Calculated properties

TiW [Cmmm] by r²SCAN -> density 12 g/cm³
scheelite-type barium molybdate [I41/a], interstitial Ba (Ba(i)) diffusion, ion charge: 2, path: the easiest by r2SCAN on a learned potential's paths -> migration barrier 0.12 eV
Ba2Pd4SnSb3 [P-4m2], neutral Sb vacancy (5-fold site), 30-atom cell, from the pure elements by r²SCAN -> defect formation energy 2.2 eV
CaO9P2V2 [Pnma] by r2SCAN+U -> hole mass (along b) 1.9 m_e, hole mass (along c) 7.0 m_e
BaCrLaO6Ti [Pmma] by r²SCAN -> Neel temperature 221 K, mean field temperature 430 K, Curie Weiss temperature -469 K, magnon bandwidth 86 meV, fastest magnon speed 27 km/s
AgF4Sr [I4/mcm] by r²SCAN -> highest mode slope 6.2 cm-1/GPa, highest mode Gruneisen parameter 0.94, least Gruneisen parameter of modes from 50 cm-1 -1.1, bulk modulus 67 GPa
Na3BaSr2BiAs2 [Amm2] by r2SCAN+rVV10 -> electron density of states mass 0.17 m_e, effective density of conduction states at 300 K 1.8e+18 per cm³, distance to the next conduction band 0.19 eV, hole mass 0.54 m_e, hole density of states mass 0.90 m_e, effective density of valence states at 300 K 2.1e+19 per cm³
CrNbPt6 [P4/mmm] by SevenNet-l3i5 (machine-learned potential) -> volume 16 Å³/atom